Calculated properties

body-centered orthorhombic beryllium hydride by revPBE → rigidity modulus μ of the isotropic aggregate 21.9 GPa, Young's modulus (isotropic average) 47.3 GPa, aggregate Poisson's ratio 0.0783, C11 33.1 GPa, C12 -2.8 GPa, C13 0.0 GPa
(011) YAgSe2 surface (space group P2_12_12_1), Ag termination above Se by DFT-r2SCAN → surface energy γ 0.5 J/m²
Sc3MgGa12 (space group P4/mmm) by DFT-r2SCAN → abs. cross section per particle volume (small sphere in water, 400–700 nm) 8.6 μm²/μm³, abs. cross section per particle volume (small sphere in water, 700–1350 nm) 2.8 μm²/μm³
Gd2O3 (space group R-3c) by DFT-r2SCAN → formation energy -3.7 eV per atom; vs expt.: Gd2O3 (Ia-3): formation enthalpy -433.9 kcal/mol (298 K, combustion calorimetry)
Ag2CuSnSe4 (space group I-4), iron atom occupying a copper lattice site (Fe_Cu), 1 out of 4 by DFT-r2SCAN → energy of substitution -0.6 eV
Ti3PdN (space group Pm-3m) by DFT-r2SCAN → λ at the reflectance dip 460 nm, reflectance at the dip 44 %
scandium oxyorthosilicate (Sc2SiO5) (space group I4_1/amd), hole carriers by HSE06 + spin-orbit coupling → Seebeck coefficient at 900 K and a carrier concentration of 1e+18 cm⁻³ 843 μV K⁻¹, Seebeck coefficient at 900 K and a carrier concentration of 1e+19 cm⁻³ 645 μV K⁻¹, Seebeck coefficient at 900 K and a carrier concentration of 1e+20 cm⁻³ 447 μV K⁻¹, Seebeck coefficient at 900 K and a carrier concentration of 1e+21 cm⁻³ 251 μV K⁻¹
Al0.1875In0.8125As/ZnTe0.75S0.25, (110) orientation, at the in-plane lattice constant of InP by HSE06 + spin-orbit coupling (remark: this method failed a lab check: barrier for electrons) → Ec(second layer) - Ec(first layer) 0.769 eV
copper(I) tetrabromoaluminate (CuAlBr4) (space group P-42c) by r²SCAN and r²SCAN+rVV10 → highest longitudinal-optic (LO) polar mode frequency 414 1/cm
Mn3Pd4Al (space group I4/mmm) by DFT-r2SCAN → interband part of Im ε(ω) at a photon energy of 3 eV 14, interband part of Im ε(ω) at a photon energy of 5 eV 5.8
molybdenum sulfide selenide (MoSeS) (space group P-3m1), niobium atom occupying a molybdenum lattice site (Nb_Mo), at the chemical potential limit most favorable to the defect by r²SCAN+rVV10 with HSE06 band edges (remark: further charges may be stable) → formation energy ΔEf with the Fermi level at the center of the bandgap -0.24 eV
Ca2MnN3 (space group C2/c), 600 K by DFT-r2SCAN → 3rd-order/2nd-order force ratio in percent for thermal displacements with classical statistics 22, four-phonon percentage of the total scattering rate of heat-carrying phonons 27, off-diagonal contribution to lattice thermal conductivity in percent 51